DFT results

| Formula | Symmetry | System | Theory | Calculated E$_{g}$ [eV] |
|---|---|---|---|---|
| Mg2Au3In | P4/mmm | - | r²SCAN | 0.00 |
| triclinic C$_{9}$H$_{20}$LiN$_{3}$O$_{2}$S | P$\bar{1}$ | - | r2SCAN+rVV10 | 4.24 |
| trigonal ZnTcF$_{6}$ | P$\bar{3}$1c | - | r²SCAN | 2.75 |
| monoclinic ZrGe$_{2}$O$_{6}$ | C2/c | - | HSE06 | 6.05 |
| monoclinic As$_{2}$P | Cm | - | r2SCAN+rVV10 | 0.36 |
| tetragonal ReAlGe | I4mm | - | HSE06 | 0.59 |
| Ru2Rh6Pt | C2/m | - | HSE06 | 0.00 |
| rhombohedral As$_{10}$Te$_{3}$ | R$\bar{3}$m | - | HSE06 | 0.00 |
| tetragonal SrGaAlS$_{4}$ | P4/nbm | - | mBEEF | 3.94 |
| rhombohedral IrRhCoNi | R3m | (11$\bar{2}$0)-oriented surface, slab thickness = 7.9 Å | LDA | 0.00 |
| monoclinic MgB$_{2}$C$_{6}$ | P2$_{1}$/c | - | HSE06 | 0.91 |
| monoclinic lanthanum disilicate | C2/m | - | HSE06 | 6.22 |